compound; space group; functional; E_hull [meV atom⁻¹]; E_coh [eV per atom]; D(EF) [per eV per atom]; unenhanced Sommerfeld coefficient γ [mJ/(mol K²)]; density [g cm⁻³]
CuSeS; Pmn2_1; DFT (r2SCAN); 50; 3.27; 0.45; 3.15; 5.39